| crystal | space group | case | method | conduction band minimum below the vacuum level [eV] |
|---|---|---|---|---|
| tetragonal rubidium magnesium antimonide (RbMgSb) | P4/nmm | (100) face, film 12.1 angstroms in thickness | PBEsol | 2.71 |